Calculated properties

1. In3Ga2P2Sb3 [C2, #5], -0.8% biaxial strain parallel to (010): HSE06 calculated VBM–CBM gap 0.85 eV
2. K2Nb3O5Cl7 [C2/c]: HSE06 calculated VBM–CBM gap 3.69 eV
3. Mg3Ag6Ga [P21/m, #11]: r2SCAN calculated VBM–CBM gap 0.00 eV
4. BaCaGe [Pnma, #62]: HSE06 calculated VBM–CBM gap 0.66 eV
5. ZnCdGe2P2As2 [C2, #5], [010]–[100] shear strain: +4.5%: GLLB-SC calculated VBM–CBM gap 0.72 eV
6. Pb2Nb2O3(SeO3)4 [C2/c, #15]: BLYP calculated VBM–CBM gap 2.89 eV [measured: Pb2Nb2O3(SeO3)4 (monoclinic): band gap 3.15 eV]
7. ScZn5 [F-43m, #216]: HSE06 calculated VBM–CBM gap 0.00 eV
8. rhombohedral Bi2Te3 [R-3m]: GW (G0W0 from r2SCAN) calculated VBM–CBM gap 0.88 eV [measured: band gap 0.15 eV (0 K)]
9. Li4OBr2 [I4/mmm], +0.75% uniaxial strain along [110]: PBEsol calculated VBM–CBM gap 4.53 eV
10. LaAu2GaSn [P4/nmm, #129]: HSE06 calculated VBM–CBM gap 0.00 eV
11. Ba3NbSn2O9 [P-3m1, #164]: PBEsol calculated VBM–CBM gap 0.00 eV
12. Ca2TiO4 [Pnma, #62]: HSE06 calculated VBM–CBM gap 5.83 eV
13. Hf3Ti5C4S2O2 [Pm, #6]: PBEsol calculated VBM–CBM gap 0.00 eV
14. molybdenum dioxide [Pbcn, #60]: WC calculated VBM–CBM gap 0.00 eV
15. aluminum monotelluride [P-3m1, #164]: r2SCAN+rVV10 calculated VBM–CBM gap 1.13 eV
16. Rb3LiPu2Se6 [C2/m]: HSE06 calculated VBM–CBM gap 1.23 eV
17. Mn4As6S3 [R3m, #160]: HSE06 calculated VBM–CBM gap 0.00 eV
18. Ni3FeAl4 [P4/mmm, #123]: HSE12s calculated VBM–CBM gap 0.00 eV
19. YCo2BGe, (100)-oriented film, film thickness ~7 Å, plane indexed on the ordered lattice, Cu replacing the outermost Co atoms: HSE06 calculated VBM–CBM gap 0.00 eV
20. Ba2IrNiO6 [Fm-3m, #225], +2% biaxial strain parallel to (001): LDA calculated VBM–CBM gap 0.00 eV
21. TiW3Si8 [P4/mmm]: r2SCAN calculated VBM–CBM gap 0.00 eV
22. CaMgO4 [P21/c, #14]: LAK calculated VBM–CBM gap 4.46 eV
23. HfPtCuIn [F-43m, #216]: WC calculated VBM–CBM gap 0.00 eV
24. Re3Ge7 [Cmcm]: r2SCAN calculated VBM–CBM gap 0.00 eV